{"formula": "Rb2CaNpO4", "sg": "P2/m", "xc": "r2SCAN+U", "unit cell volume [Å³]": 141.1, "number of formula units Z": 1}
{"formula": "potassium hexabromostannate", "sg": "R-3, rhombohedral", "xc": "r2SCAN+rVV10", "unit cell volume (hexagonal axes, Z = 3) [Å³]": 863.7}
{"formula": "Ni3Pd", "sg": "C2/m", "xc": "EAM (force field)", "unit-cell volume (16 atoms) [Å³]": 192.3, "volume per atom [Å³]": 12.02}
{"formula": "1T-titanium diselenide", "xc": "r2SCAN+D4", "unit cell volume [Å³]": 66.99, "number of atoms in the cell": 3}
{"formula": "ordered In0.8Ga0.2Te", "sg": "C2/m, monoclinic", "xc": "DFT (PBEsol)", "unit cell volume [Å³]": 561.2, "number of atoms in the cell": 20, "volume per atom [Å³]": 28.06}
{"formula": "Ni8O9 (nickel oxide)", "sg": "P-31m, trigonal", "xc": "r2SCAN+U", "unit cell volume [Å³]": 160.1, "number of formula units Z": 1, "volume per atom [Å³]": 9.420}
{"formula": "Sc3SiSe2", "sg": "Immm, orthorhombic", "xc": "DFT (r2SCAN)", "cell volume (12 atoms) [Å³]": 246.0}
{"formula": "BaPbAl4O8 (barium lead aluminum oxide)", "sg": "Imm2, orthorhombic", "xc": "DFT (r2SCAN)", "unit-cell volume (Z = 2) [Å³]": 392.8}
{"formula": "intermetallic Fe2Mo", "sg": "P63/mmc, hexagonal", "xc": "DFT (PBEsol)", "remark": "doubtful", "unit cell volume [Å³]": 140.6, "number of formula units Z": 4}
{"formula": "A15 trimolybdenum silicide", "xc": "OFR2", "cell volume (Z = 2) [Å³]": 115.6}
{"formula": "intermetallic Ni5Pt3Sn8", "sg": "C2/m, monoclinic", "xc": "DFT (r2SCAN)", "cell volume V [Å³]": 586.7, "number of formula units Z": 2}
{"formula": "Na2LiIrBr6 (sodium lithium iridium bromide)", "sg": "P-3m1, trigonal", "xc": "rev-vdW-DF2", "unit cell volume [Å³]": 286.7, "number of atoms in the cell": 10}